Simulation summary

Compound  Symmetry  System  Functional  Remark  Result
HfZrTa₂Si₂  I4mm  -  r2SCAN  -  permittivity at 633 nm (ε1) 1.7; permittivity at 633 nm (ε2) 22
AlTi₆O₃  P6₃/mmc  (101̄3) slab  PBEsol  -  surface energy 2.06 J/m2
Ag2OF3  P-1  -  r²SCAN+rVV10  -  elastic constant (C45) -2.2 GPa; elastic constant (C46) 0.1 GPa; elastic constant (C56) 3.0 GPa
Fr₂ZrW₃O₁₂  C2  N on the O site, 4c (0.13, 0.69, 0.69)  r²SCAN with HSE06 band edges  -  transition level above valence band (+3/+2) 1.60 eV; transition level below conduction band (+3/+2) 2.79 eV
ZrTi₂NiPd₃As₄  Pm  -  r2SCAN  -  plasma frequency 0.99 eV; rms Fermi velocity 2.23 ×10⁵ m/s; resistivity times mean free path 121 ×10⁻¹⁶ Ω m²; lowest plasma frequency 0.79 eV; highest plasma frequency 1.08 eV; resistivity times mean free path along best axis 98.8 ×10⁻¹⁶ Ω m²
Sc₄PAsBiSb  Imma  -  PET-OMat-S (machine-learned potential)  -  volume 22.9 Å³/atom
YRu₄P₂  P4₂/mnm  -  r2SCAN  -  volume 14.9 Å³/atom
PtBrCl₃  Cc  -  HSE06  -  theoretical band gap 2.17 eV
Sr₂Ni₂Si  R3̄m  -  r²SCAN+rVV10  -  width of hyperbolic range 0.40 eV; mean interband ε2 from 800 to 2500 nm 14
CoNi2Sn3  P-3m1  on the lattice of CoNi2Al3  vdW-DF-cx+SOC  -  density of states within about 0.2 eV of the Fermi level 0.264 states/eV per atom
ordered Mg₀.₅Zn₀.₅S  I4̄2d  -  r2SCAN  -  strongest Raman line 146 cm-1; strongest Raman line percent of area 40; strongest Raman line efficiency 19 ×10⁻⁹ per cm per sr; total Raman efficiency 47 ×10⁻⁹ per cm per sr; mean electronic permittivity 4.50
Zr3C2O  C2/m  -  r2SCAN  -  unscreened plasma energy of free electrons 4.93 eV; least unscreened plasma energy over polarisations 4.58 eV; lowest plasmon 16.46 eV; plasmonic quality −ε1/ε2 at 633 nm 0.68; sunlight absorbed by an opaque piece 43 %; daylight through a 10 nm film 59 %
RbKIn₂Br₄  P2/m  -  HSE06  -  theoretical band gap 3.27 eV
ordered TiGa₀.₂Al₀.₈  P4/mmm  -  PBEsol  -  theoretical band gap 0.00 eV
NaAgCl₅  C2/c  -  r²SCAN+rVV10  -  permittivity at 633 nm (ε1) 3.8; permittivity at 633 nm (ε2) 2.2
Y3GaS6  Cmc21  interstitial S  r²SCAN with HSE06 band edges  -  zero phonon line (hole capture at charge -2) 1.91 eV; relaxation energy (hole capture at charge -2) 0.93 eV; emission peak if radiative (hole capture at charge -2) 0.97 eV; emission width at 300 K (hole capture at charge -2) 0.53 eV
Al3InS4F4  P3m1  -  rVV10  -  bulk modulus 37 GPa
Ba₃Pt₂As₄  C2/m  -  r²SCAN+rVV10  -  electrons per atom (filled shells, Ba 5p) 6.0; band centre from the Fermi level (filled shells, Ba 5p) -13.44 eV; electrons per atom (filled shells, Pt 5d) 9.2; band centre from the Fermi level (filled shells, Pt 5d) -3.16 eV; electrons per atom (filled shells, As 4s) 1.7; band centre from the Fermi level (filled shells, As 4s) -11.07 eV
ZnTaO3  P-1  (010) surface, ending in Ta over half a plane of O and Zn  r2SCAN  -  theoretical gap at face 2.10 eV
chromium sulfide chloride (CrSCl)  P3m1  two-dimensional structure, 2 layers thick  HISS  doubtful  surface ionization energy 8.47 eV
CuZn₂AlS₄  I4̄2m  (101) slab, a half-occupied layer of Cu termination above S, from the bulk band edges  r2SCAN  -  surface electron affinity 3.47 eV
indium monotelluride (InTe)  P6₃/mmc  -  r²SCAN+rVV10 shifted to the HSE06 gap  -  theoretical onset above band gap 0.31 eV; onset of direct absorption at 10 per μm 2.61 eV; direct absorption at 589 nm 2.5 per μm; efficiency of an ideal solar cell 0.5 μm thick by direct absorption 22.7 %
V₂Pd  P4/nmm  under an applied pressure of 2 GPa  r²SCAN+rVV10+SOC  -  theoretical band gap 0.00 eV
Nd₃GdAl₄O₁₂  Pm  -  r2SCAN  4f moments left out; the magnetic order is undecided  largest atomic moment 6.88 μB; magnetisation 0.39 T; lead of parallel spins over the best other order 0.0 meV per magnetic atom